Simulation summary

Crystal	Symmetry	Functional	Result
lithium dysprosium double tungstate	P2/c, monoclinic	r2SCAN	percent a-axis strain at 1% volumetric strain 0.08; axial strain ε_b (%) at a volume strain of 1% 0.81; percent expansion of the c axis for 1% volume expansion 0.38
strontium zinc tantalate	P-3m1, trigonal	r2SCAN	percent a-axis strain at 1% volumetric strain 0.34; percent expansion of the c axis for 1% volume expansion 0.33
Ruddlesden–Popper bilayer strontium ruthenate	Ccce, orthorhombic	r2SCAN	percent a-axis strain at 1% volumetric strain 0.36; axial strain ε_b (%) at a volume strain of 1% 0.28; percent expansion of the c axis for 1% volume expansion 0.36